Calculated properties

At the r²SCAN+rVV10 level, monoclinic ordered Mg0.5Cd0.25Zn0.25Te in Cm shows a bulk modulus K of 42 GPa.
At the r2SCAN meta-GGA level, orthorhombic HfRhP in Pnma shows a bulk modulus K of 219 GPa.
According to r2SCAN meta-GGA, Sc5Pt4Si6 in Immm has a bulk modulus K of 146 GPa.
According to r2SCAN meta-GGA, triclinic LaMgZnNbN4 in P1 has a bulk modulus K of 108 GPa.
According to r2SCAN meta-GGA, cubic LiTaOsSn in F-43m has a bulk modulus K of 188 GPa.
At the r2SCAN meta-GGA level, TiCoGe in Pnma shows a bulk modulus K of 157 GPa.
At the PET-OMat-S (machine-learned potential) level, orthorhombic RuSiTe4 in Pca2_1 ((2+2) SL) shows a bulk modulus K of 64 GPa.
According to DFT (PBEsol), trigonal LiScTe2 in P3m1 has a bulk modulus K of 34 GPa.